{"compound": "orthorhombic LaRu2RhB2", "space_group": "Cmmm", "method": "r2SCAN", "4d orbital population per Rh atom (occupied states)": 8.1, "centroid of the occupied Rh 4d PDOS (EF = 0) [eV]": -2.87, "2p orbital population per B atom (occupied states)": 2.3, "centroid of the occupied B 2p PDOS (EF = 0) [eV]": -3.77}
{"compound": "cubic barium iron tantalate", "space_group": "Fm-3m", "system": "(1 0 0) surface, top layer a half layer of Ba2O2, then FeTaO4", "method": "r2SCAN+U", "outward shift δz of outer O atoms with respect to mid-slab [Å]": 0.02, "outward shift δz of outer Ba atoms with respect to mid-slab [Å]": -0.16}
{"compound": "monoclinic HfCu3Si2", "space_group": "C2/m", "method": "r2SCAN", "average Bader charge of Hf [e]": 1.66, "average Bader charge of Cu [e]": -0.22, "average Bader charge of Si [e]": -0.50}
{"compound": "monoclinic C6H11NO4", "space_group": "C2", "method": "r2SCAN+rVV10", "first-order pressure coefficient of the electronic gap [meV/GPa]": -103, "calculated change in band gap per unit volumetric strain [eV]": 1.46, "calculated direct band gap deformation potential ∂Eg,dir/∂ln V [eV]": 1.46, "modulus of hydrostatic compression [GPa]": 14.1}
{"compound": "triclinic C34H32Cl4CuN6O2", "space_group": "P-1", "method": "r2SCAN+rVV10", "average Bader charge of N [e]": -0.54, "average Bader charge of H [e]": 0.07, "average Bader charge of Cu [e]": 1.05, "average Bader charge of C [e]": 0.11, "average Bader charge of O [e]": -1.12, "average Bader charge of Cl [e]": -0.45}
{"compound": "orthorhombic ZrCo5Zn7", "space_group": "Imm2", "method": "r2SCAN", "total magnetic moment per atom [Bohr magnetons per atom]": 0.6}
{"compound": "rhombohedral ZnAlSbTe", "space_group": "R3m", "system": "(11-20) surface, 6.5 Å film", "method": "TM", "remark": "doubtful: it includes the strain energy of another functional's geometry", "E_surf [J m⁻²]": 0.5}
{"compound": "hexagonal BaThCd4", "space_group": "P6/mmm", "method": "r2SCAN", "total magnetic moment per atom [Bohr magnetons per atom]": 0.0}
{"compound": "rhombohedral Mn3FeS6", "space_group": "R-3", "method": "HSE06", "calculated Eg (one spin channel) [eV]": 2.61}
{"compound": "Mg2Cd2HgTe5", "space_group": "R3m", "system": "-3.6% biaxial strain in the (0001) plane, other dimensions held", "method": "PET-OMat-S (machine-learned potential)", "minimum optical phonon frequency ω_min at the Γ point (imaginary modes negative) [cm⁻¹]": 14.56}
{"compound": "corundum (alumina)", "system": "complex formed by a Ti atom occupying an Al lattice site and a Ge atom occupying an Al lattice site", "method": "HSE06", "remark": "some electrons of Ge_Al–Ti_Al(-3) may be the host's own; another spin is within 0.1 eV", "total spin moment for q = -3 [μ_B]": 1}
{"compound": "tetragonal Na2SrSiO4", "space_group": "I-42m", "method": "SOGGA11", "remark": "doubtful: it relaxed to a cell whose proportions differ from the given one's by over 8%", "stiffness matrix element C13 [GPa]": 36.96, "stiffness matrix element C33 [GPa]": 113.7, "stiffness matrix element C44 [GPa]": 18.66, "Poisson's ratio (Voigt–Reuss–Hill average)": 0.321, "speed of sound (longitudinal, polycrystalline) [km/s]": 4.807, "transverse elastic wave velocity in the polycrystal [km/s]": 2.467}